Compound & Symmetry & System & Functional & Result \\
\hline
GaTi$_3$C$_2$ MAX phase & - & dilute limit of Rh doping & r2SCAN & heat of solution of Rh on Ga's site -0.34 eV; heat of solution of Rh on Ga's site at saturation 0.92 eV; change of volume by one atom of Rh on Ga's site -1.7 Å³ \\
ZnMgSi & P6$_3$/mmc & - & r2SCAN & shear modulus 32.2 GPa; Young's modulus 83 GPa \\